DFT results

r2SCAN gives Au2BaIn (R-3m) a ρph(300 K) in the ab plane of 19.45 micro-ohm cm, a phonon-limited electrical resistivity ρc at 300 K of 125.7 micro-ohm cm, an EPC constant λ of 0.691 and a 300 K electron mean free path of 5.821 nm.
PBEsol predicts that IrTaZr2 (P42/mmc) (at the lattice parameters of Ti2TaIr) has a ρph(300 K) in the ab plane of 26.66 micro-ohm cm, a phonon-limited electrical resistivity ρc at 300 K of 31.12 micro-ohm cm, an EPC constant λ of 0.519 and a 300 K electron mean free path of 4.010 nm.
r2SCAN predicts that Al3Sc (R-3m) has a ρph(300 K) in the ab plane of 13.63 micro-ohm cm, a phonon-limited electrical resistivity ρc at 300 K of 16.12 micro-ohm cm, an EPC constant λ of 0.221 and a 300 K electron mean free path of 14.58 nm.
PBEsol gives AuMg5 (P4/mmm) (at the lattice parameters of Mg5Ni) a ρph(300 K) in the ab plane of 4.793 micro-ohm cm, a phonon-limited electrical resistivity ρc at 300 K of 5.676 micro-ohm cm, an EPC constant λ of 0.269 and a 300 K electron mean free path of 19.55 nm.